Computed values

[r2SCAN+SOC] WCaS₄ [I4₁/a]: unit cell volume = 585.7 Å³, number of atoms in the cell = 24
[r2SCAN] Sn₂SrCs₂SeS₃ [Cm]: unit cell volume = 600.2 Å³, number of formula units Z = 2, volume per atom = 33.34 Å³
[r2SCANh] GaHg₂RbO₄ [P4₂/n]: unit cell volume = 366.6 Å³, number of atoms in the cell = 16
[AFQMC] zinc-blende CdS [F-43m]: unit cell volume = 199.2 Å³, number of formula units Z = 4, volume per atom = 24.90 Å³
[PET-MAD-S 1.6 (machine-learned potential)] AuLuSSe [I4₁md]: unit cell volume = 359.0 Å³, number of atoms in the cell = 16
[SCAN+rVV10] Al5As2P3 [R3m]: unit cell volume (hexagonal axes) = 637.9 Å³, number of formula units Z = 3, volume per atom = 21.26 Å³
[r2SCAN+rVV10] rhombohedral tungsten(IV) sulfide: unit cell volume (hexagonal axes, 9 atoms) = 163.2 Å³, volume per atom = 18.13 Å³
[PBEsol] Sc2SCl2 [P-3m1]: unit cell volume (Z = 1) = 106.0 Å³
[r2SCAN+rVV10] W3MoSe4S4 [P-6m2]: unit cell volume = 232.0 Å³, number of atoms in the cell = 12
[r2SCAN+rVV10] CaIn2As2 [P63/mmc]: unit cell volume = 264.6 Å³, number of atoms in the cell = 10
[PET-OMat-S (machine-learned potential)] hexagonal antiperovskite Ba₃NaN: unit cell volume (Z = 2) = 436.6 Å³
[r2SCAN] Ti₆Sc₂C₇ [C2/m]: unit cell volume (30 atoms) = 343.8 Å³